DFT results

CdLuNO (space group Pmma) by PBEsol => conventional cell volume 120.1 Å³, number of atoms in the cell 8
Zr9Mo4Co (space group P63/mmc) by PBE => conventional cell volume 564.2 Å³, number of atoms in the cell 28, volume per atom 20.15 Å³